First-principles data

tetragonal zircon BiVO4 in I41/amd
functional: r²SCAN+rVV10
total magnetic moment per formula unit: 0.00 μB

TiCo3 in Fm-3m
functional: GGA-PBEsol
total magnetic moment per formula unit: 2.98 μB

Zr2CSb in P63/mmc
functional: r²SCAN
total magnetic moment per formula unit: 0.00 μB

Sr2Zn5Si3 in P4mm
functional: r²SCAN
total magnetic moment per formula unit: 0.00 μB